| compound | symmetry | case | theory | remark | result |
|---|---|---|---|---|---|
| AgMnSe2 | P3m1 | - | DFT (r2SCAN) | - | site moments (Mn) 3.98 μB |
| GaN/a-Er0.6Al0.4O1.09N0.27 interface | - | - | r2SCAN with hybrid band edges | a learned potential made the glass; 4f levels left out | hole barrier 0.166 eV |
| NiAl2Si2 | Immm, no. 71 | - | DFT (r2SCAN) | - | electrons per atom (filled shells, Ni 3d) 8.9; band centre from the Fermi level (filled shells, Ni 3d) -3.30 eV; electrons per atom (filled shells, Al 3p) 2.0; band centre from the Fermi level (filled shells, Al 3p) -4.58 eV; electrons per atom (filled shells, Si 3p) 3.0; band centre from the Fermi level (filled shells, Si 3p) -3.90 eV |
| TlCoVCl6 | C2 | - | r2SCAN+U+rVV10 | - | energy above hull 35 meV/atom; density 3.69 g/cm³; formation energy with spin-orbit coupling -1.240 eV/atom |
| TbGa | Cmcm, no. 63 | - | DFT (r2SCAN) | - | absorption of a small sphere in water (400 to 700 nm) 18 μm²/μm³; absorption of a small sphere in water (700 to 1350 nm) 7.0 μm²/μm³ |
| Ba3(BO3)As | P63/mmc | - | r2SCAN shifted to the HSE06 gap | - | refractive index at 589 nm (across c) 2.42; refractive index at 589 nm (along c) 2.43 |
| amorphous Ge18Te82 (at.%) | - | - | r2SCAN+rVV10 | a learned potential made the glass | harmonic heat capacity (100 K) 0.174 J/(g K); harmonic heat capacity (150 K) 0.192 J/(g K); harmonic heat capacity (200 K) 0.200 J/(g K); harmonic heat capacity (250 K) 0.204 J/(g K); harmonic heat capacity (300 K) 0.206 J/(g K); harmonic heat capacity (400 K) 0.209 J/(g K) |
| Ru3RhSb9Te3 | R3, no. 146 | - | DFT (r2SCAN) | - | computed least direct gap 0.42 eV |
| CaNiGe | P4/nmm, no. 129 | - | DFT (r2SCAN) | - | percent change of axes for 1 percent of volume (a) 0.28; percent change of axes for 1 percent of volume (c) 0.44 |
| Ba5PuN4H2 | Amm2, no. 38 | - | hybrid DFT (HSE06) | - | computed least direct gap 2.12 eV |
| K2NaPaTe4 | P2/m, no. 10 | - | r2SCAN+rVV10 | - | electron density of states mass 15 m_e; effective density of conduction states at 300 K 1.5e+21 per cm³; distance to the next conduction band 0.00 eV; hole mass 2.6 m_e; hole density of states mass 3.7 m_e; effective density of valence states at 300 K 1.8e+20 per cm³ |
| thulium oxyiodide (TmOI) | P4/nmm, no. 129 | iodine vacancy | r2SCAN+rVV10 with HSE06 band edges | - | zero phonon line (hole capture at charge 0) 3.26 eV; relaxation energy (hole capture at charge 0) 0.67 eV; mean phonon energy (hole capture at charge 0) 41 meV; lower bound on the Huang Rhys factor (hole capture at charge 0) 16.3; classical barrier to nonradiative capture (hole capture at charge 0) 2.48 eV; emission peak if radiative (hole capture at charge 0) 2.58 eV |
| W2C | Pbcn | dilute Ca solute on W's site | DFT (r2SCAN) | with a chemical potential of 0.0 eV for the replaced atom | heat of solution from its element 1.18 eV |
| Sc3Zr3MnAs2 | P-62m, no. 189 | - | DFT (r2SCAN) | - | quadrupole coupling size (Zr) 18.5 MHz; highest NQR line (Zr) 5.53 MHz; field gradient Vzz (Mn) 4.36 ×10²¹ V/m²; field gradient's asymmetry (Mn) 0.00; quadrupole coupling size (Mn) 34.8 MHz; highest NQR line (Mn) 10.4 MHz |
| Sr2Pd2In | C2/c, no. 15 | - | DFT (r2SCAN) | - | mean on site force constant (Sr) 57 N/m; mean on site force constant (Pd) 63 N/m; mean on site force constant (In) 89 N/m |
| CsNaLiLaI6 | R3, no. 146 | - | DFT (r2SCAN) | doubtful | hole mass (harmonic mean over directions) 1.558 m_e |
| TiMnRh6 | P4/mmm | - | DFT (r2SCAN) | - | bulk modulus 234 GPa |
| CaLaGe3 | Cmcm | - | DFT (r2SCAN) | - | bulk modulus 58 GPa |
| Ti2CrIr | P4/mmm, no. 123 | - | DFT (r2SCAN) | - | mean Bader charge (Ti) 1.30 e; mean Bader charge (Cr) -0.39 e; mean Bader charge (Ir) -2.22 e |
| Sr2CuFeO6 | Fm-3m | - | hybrid DFT (HSE06) | - | computed least direct gap 0.22 eV |
| Hf3Ni2IrGa3 | P-62m, no. 189 | - | DFT (r2SCAN) | - | states at the Fermi level 0.47 per eV per atom |
| Sr3SbAs | Pmmn, no. 59 | - | r2SCAN+rVV10 | - | electron mass (along a) 0.36 m_e; electron mass (along c) 0.68 m_e; electron mass (along b) 0.81 m_e |
| YBiOS2 | P4/nmm, no. 129 | - | hybrid DFT (HSE06) | - | electronic permittivity 11.4; refractive index 3.37; birefringence 1.232; reflectance below the gap 0.294; electronic polarisability 19.7 Å³ per formula unit |
| SrPdF5 | C2/c, no. 15 | - | DFT (r2SCAN) | - | largest spin moment within a sphere 0.49 μB; mean spin splitting in the top 1 eV of filled states 0.005 eV; mean spin splitting in the bottom 1 eV of empty states 0.002 eV; best other order less best altermagnet -0.1 meV per magnetic atom |
| α-zinc metaphosphate | - | - | DFT (r2SCAN) | - | specific heat at 300 K 0.643 J/(g K) |
| Fe4Pt5Au | P4/mmm | - | DFT (r2SCAN) | - | permittivity at 633 nm (ε1) -1.8; permittivity at 633 nm (ε2) 27 |
| FrRb2At3 | P-3m1 | - | r2SCAN+rVV10 | - | electron mass (in the ab plane) 0.29 m_e; electron mass (along c) 0.28 m_e |
| C12H12FeN10O2 | P21/c, no. 14 | - | r2SCAN with spin–orbit coupling | - | valence spin splitting 0.00 meV; valence spin splitting coefficient α 0.00 eV Å; conduction spin splitting 0.00 meV; conduction spin splitting coefficient α 0.00 eV Å |
| BaZn2GaSn | I4mm, no. 107 | - | DFT (r2SCAN) | - | permittivity at 633 nm (ε1) 5.8; permittivity at 633 nm (ε2) 21 |
| wurtzite-stannite Ag2ZnSiS4 | - | silver vacancy, growth conditions most conducive to defect formation | r2SCAN with HSE06 band edges | further charges may be stable | formation energy with Fermi level at valence band top (charge +1) 0.93 eV; formation energy with Fermi level at valence band top (charge -1) 1.13 eV |
| BaB2S6 | Cmce | - | DFT (r2SCAN) | - | rms displacement at 298 K (S, a) 0.113 Å; rms displacement at 298 K (S, b) 0.111 Å; rms displacement at 298 K (S, c) 0.125 Å |
| CaZnCdSO6 | R3, no. 146 | - | B3PW91 | - | median energy of the optical transitions 12.10 eV |